Calculations on Ce3Os in Pnma, no. 62 with r2SCAN yield a density ρ of 8.97 g/cm^3.
Calculations on Nb2MoSi2 in P4/mbm, no. 127 with r2SCAN yield a density ρ of 7.325 g/cm^3, an average nearest-neighbor distance ⟨dNN⟩ of 2.512 Å, a cell parameter a of 6.587 Å, a cell parameter along the c axis of 3.531 Å and an average nearest-neighbor distance at the 6-coordinate Nb site of 2.631 Å.
Calculations on amorphous Co45B27Y18Fe10 with r2SCAN (remark: a learned potential made the glass) yield a density ρ of 6.70 g/cm^3.
Calculations on NbNiSi2 in P4/nmm, no. 129 with r2SCAN yield a density ρ of 6.28 g/cm^3, an energy relative to competing phases of 29 meV atom⁻¹, a cohesive energy per atom of 5.69 eV/atom and an electronic DOS g(EF) of 0.34 per eV per atom.
Calculations on TiZr2Cu in P4mm, no. 99 with r2SCAN yield a density ρ of 6.530 g/cm^3, an average nearest-neighbor distance ⟨dNN⟩ of 2.791 Å, a cell parameter a of 3.103 Å, a cell parameter along the c axis of 7.761 Å and an average nearest-neighbor distance at the 14-coordinate Zr site of 3.205 Å.
Calculations on amorphous Si0.66Y0.23La0.11O1.83 with a learned potential yield a density ρ of 3.413 g/cm^3, a number density of 69.613 atoms/nm³ and an average cation coordination of 4.887.
Calculations on Cu2SCl in P-3m1, no. 164 with r2SCAN yield a density ρ of 4.33 g/cm^3, an energy relative to competing phases of -9 meV atom⁻¹, a cohesive energy per atom of 3.48 eV/atom and an electronic DOS g(EF) of 0.66 per eV per atom.
With r2SCAN, we obtain for Sc3InB2N6 in Amm2, no. 38 a density ρ of 4.510 g/cm^3, an average nearest-neighbor distance ⟨dNN⟩ of 1.704 Å, a cell parameter a of 4.613 Å, a lattice parameter b of 5.037 Å, a cell parameter along the c axis of 11.26 Å and an average nearest-neighbor distance at the 6-coordinate B site of 2.101 Å.
Calculations on amorphous La56Al30Hf14 oxide with r²SCAN+rVV10 (remark: a learned potential made the glass) yield a density ρ of 5.996 g/cm^3, a tensile modulus of 92.385 GPa, an average cation CN of 5.953, a mean bond length of 2.280 Å and a formation energy per atom (E_form) of -3.600 eV/atom.
Calculations on SrCoAl4 in Pmma with revTPSS yield a density ρ of 3.82 g/cm^3 and an electronic DOS g(EF) of 0.36 per eV per atom.
With r2SCAN, we obtain for LiYO2 in P4/nmm, no. 129 a density ρ of 4.30 g/cm^3, an energy relative to competing phases of 150 meV atom⁻¹ and a cohesive energy per atom of 5.87 eV/atom. Experiment gives LiYO2 (phase not stated) a density of 4.12 g/cm³.
With r²SCAN+rVV10, we obtain for amorphous Zr57Si43 oxide (remark: a learned potential made the glass) a density ρ of 4.052 g/cm^3, a tensile modulus of 97.716 GPa, an average cation CN of 5.280, a mean bond length of 1.968 Å and a formation energy per atom (E_form) of -3.323 eV/atom.
Calculations on L12 trinickel aluminide with r2SCAN yield a density ρ of 7.69 g/cm^3, an energy relative to competing phases of -34 meV atom⁻¹, a cohesive energy per atom of 4.81 eV/atom and an electronic DOS g(EF) of 0.51 per eV per atom. Experiment gives it a density of 7.5 g/cm³ and a cohesive energy of 4.62 eV per atom (L1_2).
Calculations on amorphous Ti0.48Ni0.37Zr0.15 with r2SCAN (remark: a learned potential made the glass) yield a density ρ of 6.300 g/cm^3, a mean coordination number (MCN) of 12.407, a mean bond length of 2.807 Å and a formation energy per atom (E_form) of -0.208 eV/atom.
Calculations on Sr2Ag2F7 in C2/m, no. 12 with r2SCAN yield a density ρ of 3.83 g/cm^3.
With r²SCAN+U, we obtain for Li4Mn11O24 in C2/m, no. 12 a density ρ of 4.13 g/cm^3 and an energy relative to competing phases of 33 meV atom⁻¹.
With r²SCAN+U, we obtain for Cr2(PO4)3 in R-3 a density ρ of 3.09 g/cm^3.
With r²SCAN+rVV10, we obtain for Tl2Ag2GeTe4 in Fmm2, no. 42 a density ρ of 7.50 g/cm^3, an energy relative to competing phases of 0 meV atom⁻¹ and a cohesive energy per atom of 2.97 eV/atom.
With r2SCAN, we obtain for Sr3CaZrO6 in R-3c a density ρ of 4.85 g/cm^3, an energy relative to competing phases of 45 meV atom⁻¹ and a cohesive energy per atom of 6.00 eV/atom.
Calculations on Al2Hf3N5 in R3m, no. 160 with r2SCAN yield a density ρ of 9.30 g/cm^3, an energy relative to competing phases of 142 meV atom⁻¹, a cohesive energy per atom of 6.68 eV/atom and an electronic DOS g(EF) of 0.26 per eV per atom.
With r2SCAN, we obtain for B2 FeCo a density ρ of 8.34 g/cm^3, an energy relative to competing phases of -21 meV atom⁻¹, a cohesive energy per atom of 4.91 eV/atom and an electronic DOS g(EF) of 0.32 per eV per atom. Experimentally, it has a density of 8.23 g/cm³ (wairauite, calculated from X-ray cell).
With r²SCAN+rVV10, we obtain for Cs2HgGeTe4 in I-42m, no. 121 a density ρ of 5.74 g/cm^3, an energy relative to competing phases of 1 meV atom⁻¹ and a cohesive energy per atom of 2.69 eV/atom.
Calculations on amorphous In0.5Ga0.23Sn0.18Zn0.09O1.545 with r²SCAN+rVV10 (remark: a learned potential made the glass) yield a density ρ of 6.43 g/cm^3.
Calculations on amorphous Ta0.54Si0.25Zr0.21O2.27 with r²SCAN+rVV10 (remark: a learned potential made the glass) yield a density ρ of 5.90 g/cm^3.